{"compound": "orthorhombic perovskite sodium magnesium hydride", "method": "r2SCAN meta-GGA", "density-of-states mass of conduction electrons [m₀]": 0.53, "effective conduction band density of states (300 K) [per cm³]": 9.6e+18, "energy offset of the second conduction band from the first [eV]": 0.00, "hole effective mass mp* [m₀]": 1.3, "mdh* [m₀]": 1.4, "effective density of states for holes at T = 300 K [per cm³]": 4e+19}
{"compound": "orthorhombic Zn2LiF5", "space_group": "No. 63", "method": "strained cells' levels (r²SCAN, without spin-orbit coupling)", "electron deformation potential [eV]": 3.3}
{"compound": "SrGaTaO5", "space_group": "C2/c", "method": "r2SCAN meta-GGA", "shear modulus μ [GPa]": 51.2, "tensile modulus [GPa]": 134, "ν": 0.31, "theoretical density [g/cc]": 6.36, "K [GPa]": 111, "AU": 3.9}
{"compound": "tetragonal Zn2Ru2CaC", "space_group": "No. 123", "method": "r2SCAN meta-GGA", "EFG tensor eigenvalue Vzz for C [×10²¹ V/m²]": 3.93, "EFG asymmetry (C)": 0.00}
{"compound": "monoclinic Na2Zn3Se4O12", "space_group": "No. 15", "system": "structure relaxed at the r²SCAN level", "method": "B3LYP", "calculated energy band gap [eV]": 5.48}
{"compound": "Zr2RhGa", "space_group": "P21/m", "method": "r2SCAN meta-GGA", "N_4d(EF) of Zr in states/(eV·Zr atom)": 1.08, "N_4d(EF) of Rh in states/(eV·Rh atom)": 0.43, "N_4s(EF) of Ga in states/(eV·Ga atom)": 0.031, "N_4p(EF) of Ga in states/(eV·Ga atom)": 0.42}
{"compound": "AcNiGa2", "space_group": "Cmmm", "method": "r2SCAN meta-GGA", "lightness (L*)": 74, "a* value": 2, "CIE b*": 5, "CIELAB chroma C*": 5}
{"compound": "CeNpO2Te", "space_group": "I4mm", "method": "r²SCAN shifted to the HSE06 gap", "index of refraction at 589 nm for light polarized perpendicular to the c-axis": 2.69, "nc(589 nm)": 2.66}